DFT results

C12H16N6O20Zn (P-1, #2) | r2SCAN+rVV10 | formation energy: -0.5 eV per atom
Sr3Mg5Zn6 (Immm, #71) | DFT (r2SCAN) | formation energy: -0.2 eV per atom
potassium peroxide (P-62m, #189) | DFT (r2SCAN) | formation energy: -1.2 eV per atom [observed: K2O2 (Cmce): formation enthalpy = -1.28 eV/atom (298.15 K)]
In4GaP4Sb (Imm2, #44) | DFT-LDA | formation energy: -0.2 eV per atom